First-principles data

Ruddlesden–Popper Ba$_{3}$Zr$_{2}$O$_{7}$, Li at an interstitial site (Li$_{i}$)
functional: DFT-r2SCAN
remark: may include the filling of a band
binding energy for single-Li insertion: -1.58 eV
voltage for inserting one lithium atom: -1.58 V